Calculated properties

compound  symmetry  functional  specific heat capacity at constant volume cV (T = 298 K) [J/g·K]
trigonal Cs4Au6S5  No. 157  r2SCAN+rVV10  0.188
Sr4N2Se  Cmcm  DFT (r2SCAN)  0.356
orthorhombic RbHo2Cu3S5  No. 63  DFT (r2SCAN)  0.335
ZnInAlTe2Se2  P1  r2SCAN+rVV10  0.266
LiBa4Sb3O12  Im-3m  DFT (r2SCAN)  0.366
rhombohedral CuCrF6  No. 148  r2SCAN+U  0.705
triclinic CuB2S4O16  No. 2  DFT (r2SCAN)  0.703
tetragonal In2AlSb3  No. 119  r2SCAN+rVV10  0.228
Zn3B7O13F boracite  -  DFT (r2SCAN)  0.647
tetragonal Mg2VO4  No. 141  r2SCAN+U  0.779
tetragonal CuMg2GaSe4  No. 121  DFT (r2SCAN)  0.374
monoclinic vanadium(III) oxyfluoride  No. 4  r2SCAN+U  0.673
Ag2AlF5  Immm  DFT (r2SCAN)  0.497
orthorhombic MgZnNI  No. 62  DFT (r2SCAN)  0.364
rhombohedral tin niobate  No. 160  DFT (r2SCAN)  0.436
monoclinic MgZrSe3  No. 11  r2SCAN+rVV10  0.335
Y3VO5(OH)3  P21/m  r2SCAN+U  0.572
tetragonal Rb2(N3)I  No. 127  r2SCAN+rVV10  0.359
triclinic CoSb2S2O4F12  No. 2  r2SCAN+U+rVV10  0.624
orthorhombic Rb2Mn3S4  No. 72  r2SCAN+rVV10  0.449
hexagonal BABF  No. 176  DFT (r2SCAN)  0.528
Rb2MoO2S2  C2/c  r2SCAN+rVV10  0.413
orthorhombic BaSr2O3  No. 71  DFT (r2SCAN)  0.379
BaAs2O6  P-31m  DFT (r2SCAN)  0.414
rhombohedral Mg2InTaO6  No. 146  DFT (r2SCAN)  0.427